DFT results

Compound, Space group, System, Theory, Remark, Result, experiment
CoPt5Zn4, P4/mmm, -, r²SCAN + spin-orbit coupling, -, Co orbital moment for magnetization along the c axis 0.110 Bohr magnetons; orbital moment μ_L of Co for spins parallel to the a axis 0.039 Bohr magnetons, -
RbNi(SeO4)2, R-3, -, r²SCAN+U shifted to the HSE06 gap, -, refractive index extrapolated to infinite wavelength 1.92; high-frequency dielectric constant 3.68; 589 nm refractive index 2.10; long-wavelength Δn 0.237; Δn(589 nm) 0.410; absorption threshold for vertical transitions at α = 1 μm⁻¹ 2.35 eV, -
(130)-oriented Ba2NbF8 surface, Cm, "F-terminated, with 2 F beneath, from the bulk band edges", DFT-HSE06, -, CBM depth below vacuum 3.9 eV, -
ordered Cd0.125Zn0.875Se, F-43m, T/K = 300, DFT-r2SCAN, -, frequency at 50% cumulative lattice thermal conductivity 34 cm^-1; frequency at 90% cumulative lattice thermal conductivity 97 cm^-1, -
CsRbAgP, Ama2, -, r²SCAN+rVV10, -, formation energy -0.4 eV/atom, -
A15 Nb3Sn, Pm-3n, -, DFT-r2SCAN, -, ρ 8.84 g/cm³; signed distance to the hull of all other phases (positive above) -69 meV atom⁻¹; E_coh 5.83 eV/atom; Fermi-level density of states 1.38 per eV per atom, density = 8.92 g/cm³
LaPdAs, P6_3/mmc, -, DFT-r2SCAN, "metallic, and in good metals electrons carry most of the heat", Pugh's ductility index (B/G) 2.35; longitudinal elastic wave velocity (v_l) 4.43 km/s; transverse sound velocity 2.31 km/s; average sound speed v_avg 2.58 km/s; Debye temperature 273 K; minimum lattice thermal conductivity κ_min 0.63 W/m-K, -
PtBi3, Im-3, -, r²SCAN+rVV10, -, calculated electronic band gap 0.0 eV, -